* Sr3In2P4 (Pnnm), In_i: r2SCAN+rVV10 with HSE06 band edges (+1/0) CTL above the VBM 1.32 eV, (+1/0) CTL below the CBM 0.01 eV